{"formula": "BaGa2As2 (100) surface", "sg": "P2_1/c, #14", "case": "terminated by Ba over As, from the bulk band edges", "xc": "r2SCAN+rVV10", "surface ionisation energy [eV]": 2.8}
{"formula": "ZrC5H5Br3", "sg": "P-1", "case": "electrons", "xc": "r2SCAN + spin-orbit coupling", "remark": "The electrons are so heavy that they may hop rather than move in bands, which the calculation assumes", "Seebeck coefficient at 300 K and a carrier concentration of 1e+18 cm⁻³ [uV/K]": -757, "Seebeck coefficient at 300 K and a carrier concentration of 1e+19 cm⁻³ [uV/K]": -559, "Seebeck coefficient at 300 K and a carrier concentration of 1e+20 cm⁻³ [uV/K]": -360, "Seebeck coefficient at 300 K and a carrier concentration of 1e+21 cm⁻³ [uV/K]": -158}